When HfRhBi (F-43m) is calculated with SevenNet-l3i5+D3(BJ) (machine-learned potential), the unit cell volume (Z = 4) is 257.9 Å³. When ScTa3C4 (Pm-3m) is calculated with r2SCAN meta-GGA, the unit cell volume (8 atoms) is 90.08 Å³. We ran GFN1-xTB (tight binding) on 1T-platinum(IV) sulfide (P-3m1) (remark: doubtful: it relaxed to a cell whose proportions differ from the given one's by over 8%) and found that its unit cell volume (Z = 1) is 48.25 Å³. When Mo6Ag (Fmmm) is calculated with PET-OMat-S (machine-learned potential), the unit cell volume (28 atoms) is 449.3 Å³. We ran RPBE on Ni2HgGe (Fm-3m) and found that its unit cell volume (Z = 4) is 238.4 Å³. When Y2Ni4ZnSn3 (P-4m2) is calculated with r2SCAN meta-GGA, the unit cell volume is 183.0 Å³, the number of formula units Z is 1 and the volume per atom is 18.30 Å³. When Co2Mn (I4/mcm) is calculated with MACE-MPA-0 (machine-learned potential), the unit cell volume is 134.0 Å³ and the number of atoms in the cell is 12. When ordered Mg0.75Zn0.25Al3 (P4/mmm) is calculated with r2SCAN meta-GGA, the unit cell volume (16 atoms) is 270.2 Å³.